DFT results

Calculations on a film of ScAl3N4(010) (Cm) on 1L-WS2 with r2SCAN+rVV10 (remark: an idealized interface; this method failed its lab check) yield an inverse interface capacitance with frozen ions of 5.5 m²/F and an added equivalent oxide thickness with frozen ions of 1.9 Å.